DFT results

- TiHfCr<sub>4</sub> (F-43m): r²SCAN wavenumber of the lowest-lying optical phonon at the Brillouin zone centre (negative if imaginary) 178.9 1/cm
- AuCd-type MoIr, under biaxial strain of +2% in the (001) plane, other dimensions fixed: r²SCAN (remark: doubtful: differences from other cells or methods may come from unequal k-meshes, smearings or other settings) wavenumber of the lowest-lying optical phonon at the Brillouin zone centre (negative if imaginary) 29.09 1/cm
- Mg<sub>2</sub>Cd<sub>2</sub>HgTe<sub>5</sub> (R3m), (0001) plane strained biaxially by -2.4%: GGA-PBEsol wavenumber of the lowest-lying optical phonon at the Brillouin zone centre (negative if imaginary) 16.75 1/cm
- Al<sub>2</sub>B<sub>3</sub>N<sub>5</sub> (Imm2), (001) plane strained biaxially by -1%: r²SCAN wavenumber of the lowest-lying optical phonon at the Brillouin zone centre (negative if imaginary) 254.8 1/cm, average lattice thermal conductivity at 300 K 111.1 W m⁻¹ K⁻¹, direction-averaged lattice contribution to the thermal conductivity at 300 K with every element isotopically pure 115.7 W m⁻¹ K⁻¹
- InAlPSb (R3m): SevenNet-0 (machine-learned potential) wavenumber of the lowest-lying optical phonon at the Brillouin zone centre (negative if imaginary) 31.54 1/cm
- GeAs (I4mm): GGA-PBEsol wavenumber of the lowest-lying optical phonon at the Brillouin zone centre (negative if imaginary) 161.7 1/cm, ab-plane electron-phonon resistivity at 300 K 6.192 micro-ohm cm, phonon-induced electrical resistivity in the c direction at 300 K 44.20 micro-ohm cm, electron-phonon interaction constant lambda 0.478, electron MFP at 300 K 12.87 nm
- Nb<sub>6</sub>FeRu (Pm-3): PET-OMat-S (machine-learned potential) wavenumber of the lowest-lying optical phonon at the Brillouin zone centre (negative if imaginary) 123.8 1/cm
- Sn<sub>3</sub>Si<sub>3</sub>N<sub>8</sub> (C2): PET-OMat-S+D3(BJ) (machine-learned potential) wavenumber of the lowest-lying optical phonon at the Brillouin zone centre (negative if imaginary) 90.80 1/cm
- Zr<sub>3</sub>PdZn<sub>2</sub> (P4/mmm): PET-OMat-S (machine-learned potential) wavenumber of the lowest-lying optical phonon at the Brillouin zone centre (negative if imaginary) 78.07 1/cm
- CsMg<sub>2</sub>Cd<sub>2</sub>P<sub>3</sub> (P4mm): r²SCAN wavenumber of the lowest-lying optical phonon at the Brillouin zone centre (negative if imaginary) 40.10 1/cm, average lattice thermal conductivity at 300 K 1.554 W m⁻¹ K⁻¹, κ<sub>L</sub> perpendicular to c at 300 K 2.051 W m⁻¹ K⁻¹, phonon thermal conductivity along the c-axis at 300 K 0.560 W m⁻¹ K⁻¹, direction-averaged lattice contribution to the thermal conductivity at 300 K with every element isotopically pure 1.575 W m⁻¹ K⁻¹
- Na<sub>3</sub>VS<sub>3</sub>Se (R3m), lattice fixed to that of Ag<sub>3</sub>VS<sub>3</sub>Se: HSE wavenumber of the lowest-lying optical phonon at the Brillouin zone centre (negative if imaginary) -98.20 1/cm
- FrYSe<sub>2</sub> (R-3m), +1.6% uniaxial strain parallel to [11-20]: HSE wavenumber of the lowest-lying optical phonon at the Brillouin zone centre (negative if imaginary) 45.79 1/cm
- GaAl<sub>4</sub>Sb<sub>5</sub> (R3m): r²SCAN wavenumber of the lowest-lying optical phonon at the Brillouin zone centre (negative if imaginary) 37.20 1/cm, average lattice thermal conductivity at 300 K 38.41 W m⁻¹ K⁻¹, κ<sub>L</sub> perpendicular to c at 300 K 43.22 W m⁻¹ K⁻¹, direction-averaged lattice contribution to the thermal conductivity at 300 K with every element isotopically pure 39.49 W m⁻¹ K⁻¹
- WH (P6<sub>3</sub>/mmc), (0001) plane strained biaxially by -3%: LDA wavenumber of the lowest-lying optical phonon at the Brillouin zone centre (negative if imaginary) 150.6 1/cm
- Sr2Ca2Bi2S (I4/mmm): GGA-PBEsol wavenumber of the lowest-lying optical phonon at the Brillouin zone centre (negative if imaginary) 49.08 1/cm
- ceria (CeO<sub>2</sub>), (111) plane strained biaxially by +1%: optPBE-vdW wavenumber of the lowest-lying optical phonon at the Brillouin zone centre (negative if imaginary) 251.0 1/cm
- B19 TiPt: BEEF-vdW wavenumber of the lowest-lying optical phonon at the Brillouin zone centre (negative if imaginary) 65.11 1/cm
- CoSnF<sub>6</sub> (R-3): HSE wavenumber of the lowest-lying optical phonon at the Brillouin zone centre (negative if imaginary) 86.41 1/cm
- SrCoAl<sub>6</sub> (P4/mmm): PET-OMat-S (machine-learned potential) wavenumber of the lowest-lying optical phonon at the Brillouin zone centre (negative if imaginary) 77.84 1/cm
- LuTaSe<sub>4</sub> (P2/c), -3% uniaxial strain parallel to [010]: GGA-PBEsol wavenumber of the lowest-lying optical phonon at the Brillouin zone centre (negative if imaginary) 41.56 1/cm
- half-Heusler MnCoTe: GGA-PBEsol wavenumber of the lowest-lying optical phonon at the Brillouin zone centre (negative if imaginary) 186.2 1/cm
- Ba2AuCu (Fm-3m), on the lattice of Ca2AuCu: HSE wavenumber of the lowest-lying optical phonon at the Brillouin zone centre (negative if imaginary) 78.31 1/cm
- AlB2-type TaB<sub>2</sub> (P6/mmm): PET-MAD-S 1.6 (machine-learned potential) wavenumber of the lowest-lying optical phonon at the Brillouin zone centre (negative if imaginary) 419.6 1/cm
- Pt<sub>4</sub>Zn<sub>3</sub>Al (I4/mmm): HSE wavenumber of the lowest-lying optical phonon at the Brillouin zone centre (negative if imaginary) 70.55 1/cm
- Sc<sub>2</sub>Mg (Cmcm): r²SCAN wavenumber of the lowest-lying optical phonon at the Brillouin zone centre (negative if imaginary) 78.24 1/cm
- Co<sub>3</sub>Si (P6<sub>3</sub>/mmc), (10-10) plane strained biaxially by +1%: PET-MAD-S 1.6 (machine-learned potential) wavenumber of the lowest-lying optical phonon at the Brillouin zone centre (negative if imaginary) 68.66 1/cm
- Pb<sub>5</sub>S<sub>3</sub>Se<sub>2</sub> (R-3m): SevenNet-l3i5 (machine-learned potential) wavenumber of the lowest-lying optical phonon at the Brillouin zone centre (negative if imaginary) 21.07 1/cm
- Ni2GeO4 (Fd-3m), +2% biaxial strain in the (001) plane, other dimensions held: HSE wavenumber of the lowest-lying optical phonon at the Brillouin zone centre (negative if imaginary) 150.3 1/cm
- Cu<sub>2</sub>HgSiSTe<sub>2</sub>Se (Cm), +3.6% [001]/[010] shear strain: PET-OMat-S (machine-learned potential) wavenumber of the lowest-lying optical phonon at the Brillouin zone centre (negative if imaginary) 20.34 1/cm
- ZrRuNiAl (F-43m): vdW-DF3-opt2 wavenumber of the lowest-lying optical phonon at the Brillouin zone centre (negative if imaginary) 167.9 1/cm
- InGa<sub>5</sub>BAs<sub>7</sub> (R3m): PET-OMAD-S (machine-learned potential) wavenumber of the lowest-lying optical phonon at the Brillouin zone centre (negative if imaginary) 30.26 1/cm
- Li<sub>4</sub>BaAs<sub>2</sub> (R-3m): SevenNet-0+D3(BJ) (machine-learned potential) wavenumber of the lowest-lying optical phonon at the Brillouin zone centre (negative if imaginary) 74.78 1/cm